{"compound": "V2MoNbS8", "space_group": "Pmmm, No. 47", "method": "DFT (PBE)", "unit cell volume [Å³]": 223.7, "number of formula units Z": 1}
{"compound": "K2Te (dipotassium telluride)", "space_group": "Fm-3m, No. 225", "method": "r2SCAN meta-GGA", "unit cell volume [Å³]": 548.5, "number of atoms in the cell": 12}
{"compound": "CuPt-ordered Ga2AsSb", "space_group": "R3m", "method": "PET-MAD-S 1.6 (machine-learned potential)", "conventional cell volume (hexagonal axes) [Å³]": 310.0, "number of formula units Z": 3, "volume per atom [Å³]": 25.84}
{"compound": "AlScSi2O7", "space_group": "C2, No. 5", "method": "DFT (PBEsol)", "volume of the conventional unit cell [Å³]": 230.5, "number of atoms in the cell": 22}
{"compound": "TcReTi", "space_group": "P3m1, No. 156", "method": "r2SCAN meta-GGA", "volume of the conventional unit cell (Z = 4) [Å³]": 176.8}
{"compound": "MoTaSe", "space_group": "P4/nmm, No. 129", "method": "rev-vdW-DF2", "unit cell volume (6 atoms) [Å³]": 110.1, "volume per atom [Å³]": 18.35}
{"compound": "AgAu2Y3CdMg2", "space_group": "Amm2, No. 38", "method": "DFT (PBEsol)", "unit-cell volume (Z = 2) [Å³]": 397.5, "volume per atom [Å³]": 22.08}
{"compound": "Au2Ca", "space_group": "Imma, No. 74", "method": "DFT (PBEsol)", "unit cell volume (Z = 4) [Å³]": 260.8}
{"compound": "KMn2FeO6", "space_group": "P-31m", "method": "r²SCAN+U", "cell volume (10 atoms) [Å³]": 140.8}
{"compound": "ordered In0.5Ga0.5S", "space_group": "P3m1, No. 156", "method": "rev-vdW-DF2", "unit cell volume [Å³]": 288.8, "number of atoms in the cell": 12, "volume per atom [Å³]": 24.07}
{"compound": "ZnAuAgGeTe4", "space_group": "I-4, No. 82", "method": "r²SCAN0", "cell volume V [Å³]": 477.9, "number of formula units Z": 2, "volume per atom [Å³]": 29.87}
{"compound": "LaPSe4", "space_group": "P21/m, No. 11", "method": "r²SCAN+rVV10", "conventional cell volume (12 atoms) [Å³]": 344.2}
{"compound": "ZnGaPS", "space_group": "R3m", "method": "HSE06+D3", "unit cell volume (hexagonal axes, 12 atoms) [Å³]": 234.2}
{"compound": "InGaAsSb", "space_group": "Pmm2", "method": "DFT (PBE)", "unit cell volume [Å³]": 119.4, "number of atoms in the cell": 4, "volume per atom [Å³]": 29.85}
{"compound": "PbSrTl2I6", "space_group": "C2/m, No. 12", "method": "AM05", "volume of the conventional unit cell [Å³]": 824.0, "number of formula units Z": 2}
{"compound": "GeSb2Se4", "space_group": "R3m, No. 160", "method": "DFT-LDA", "unit cell volume (hexagonal axes, 21 atoms) [Å³]": 511.8, "volume per atom [Å³]": 24.37}